Zr5Ni (P4/mmm) / r2SCAN meta-GGA / shear modulus: 39.4 GPa / Young's modulus E: 105 GPa / Poisson's ratio: 0.33 / ρ_calc: 6.83 g cm⁻³ / bulk modulus B: 103 GPa / universal anisotropy index (5G_V/GR + KV/KR − 6): 0.74